Formula & Symmetry & Case & Functional & Remark & Result \\
\hline
Pt$_{3}$Ga & I4/mcm & - & DFT-r2SCAN & metallic, and in good metals electrons carry most of the heat & ratio of bulk to shear moduli (K/G) 3.67; longitudinal sound velocity v$_{L}$ 4.18 km/s; transverse acoustic velocity 1.87 km/s; Debye-averaged speed of sound 2.11 km/s; Debye temperature 255 K; lower limit of lattice thermal conductivity 0.73 W/m·K \\
Mn$_{2}$Si(P$_{2}$O$_{7}$)$_{2}$ & C2/c & - & r²SCAN+U & - & mean net atomic charge of Mn from Bader analysis 1.63 e; mean net atomic charge of Si from Bader analysis 3.38 e; mean net atomic charge of P from Bader analysis 3.90 e; mean net atomic charge of O from Bader analysis -1.59 e \\
Sr6IrRh & Amm2 & neutral Sr vacancy (site 2 of 4), 24-atom cell, from the pure elements & PET-OMat-S (machine-learned potential) & - & formation enthalpy 1.88 eV \\
Pt4CoNi & P4/nmm & +4.5% shear strain between [110] and [001] & PBEsol+DMFT & - & largest local d moment surviving at long times in the paramagnet 1.322 Bohr magnetons; maximum instantaneous local moment of a d shell 1.798 Bohr magnetons; QP mass enhancement 2.087 \\
Sr$_{2}$AlHF$_{6}$ & Pnma & - & r²SCAN+rVV10 & - & shear modulus of elasticity 19 GPa; Young's modulus (Y) 52 GPa \\
Y$_{2}$Mo$_{3}$Si$_{4}$ & P2$_{1}$/c & $\mathrm{V_{Si}}^{0}$, lattice site 4e, (x, y, z) = (0.41, 0.55, 0.63), at the Si-rich chemical potential & DFT-r2SCAN & - & formation energy of the unrelaxed defect 3.30 eV; ΔM$_{net}$ 0.0 Bohr magnetons \\
Sb$_{3}$Te$_{2}$Se$_{2}$ & C2/m & - & r²SCAN+rVV10 & - & mean interband ε″ (800–2500 nm) 18 \\
Fm-3m Pt(110) on Fd-3m La2Zr2O7(110) & - & - & r²SCAN+rVV10 & this method failed a lab check: work of separation & W$_{sep}$ 1.29 J m-2 \\
amorphous As26Ge26Ga17Se31 & - & - & r²SCAN+rVV10 & a learned potential made the glass; this method failed its lab check; its conductivities tend to be low & Allen–Feldman κ at 100 K 0.199 W/m·K; Allen–Feldman κ at 150 K 0.217 W/m·K; Allen–Feldman κ at 200 K 0.225 W/m·K; Allen–Feldman κ at 250 K 0.229 W/m·K; Allen–Feldman κ at 400 K 0.233 W/m·K; Allen–Feldman κ at 500 K 0.234 W/m·K \\
Fe3B2 & P4/mbm & (110) surface, ending in half a plane of B over Fe & DFT-r2SCAN & - & WF 4.67 eV \\
YPdAs & Pnma & - & HSE06+SOC & - & intrinsic electrical conductivity divided by the relaxation time at 300 K 2.5 ×10¹⁸ per Ω m s; intrinsic electrical conductivity divided by the relaxation time at 600 K 6.7 ×10¹⁸ per Ω m s; intrinsic electrical conductivity divided by the relaxation time at 900 K 11 ×10¹⁸ per Ω m s \\
Li$_{2}$Ti$_{4}$O$_{9}$(11$\bar{2}$0) & P3c1 & - & DFT-r2SCAN & - & surface energy γ 1.25 J m-2 \\